DFT results

Ge2 La1 Ru1 Sc1 (space group I-4m2) was studied in DFT-r2SCAN, where its K0 equals 106 GPa.
BaCd2(PO4)2 (space group R-3) was studied in r²SCAN shifted to the HSE06 gap, where its refractive index n (λ → ∞) equals 1.75, its optical dielectric constant equals 3.08, its n at 589 nm equals 1.77, its optical anisotropy Δn in the long-wavelength limit equals 0.001, its optical anisotropy Δn (589 nm) equals 0.003 and its Abbe value equals 57.
Ag2 Mg1 Pd1 (space group P4/mmm) was studied in DFT-r2SCAN, where its plasma energy equals 6.30 eV, its square root of the mean-square Fermi velocity equals 10.5 ×10⁵ m/s, its λ × ρ0 equals 14.2 ×10⁻¹⁶ Ω m², its smallest intraband plasma frequency equals 5.13 eV, its ħω_p (max) equals 6.81 eV and its resistivity × MFP along the best axis equals 12.7 ×10⁻¹⁶ Ω m².
a K1 Sb1 Zn1(11-24) slab (space group P63/mmc) was studied in DFT-r2SCAN, where its surface formation energy equals 0.41 J/m².